Simulation summary

## YbPtP in P-6m2
r2SCAN meta-GGA results
optical dielectric constant (imaginary part, 633 nm): 12

## Ca₂Ag₃Zn₅ in #115
r2SCAN meta-GGA results
optical dielectric constant (real part, 633 nm): -20
optical dielectric constant (imaginary part, 633 nm): 9.7